Simulation summary

| formula | symmetry | functional | result |
|---|---|---|---|
| BaPbHgO2Br2 | Cm | HSE06 | unit cell volume 358.3 Å³; number of formula units Z 2 |
| Y17Zr2N21 | #99 | r²SCAN | unit cell volume 586.8 Å³; number of formula units Z 1; volume per atom 14.67 Å³ |
| Sr2CaBN3 | P4/mmm | r²SCAN | unit cell volume (Z = 1) 116.3 Å³; volume per atom 16.61 Å³ |
| Hf2Zn | #139 | MACE-MPA-0 (machine-learned potential) | unit cell volume 117.9 Å³; number of atoms in the cell 6 |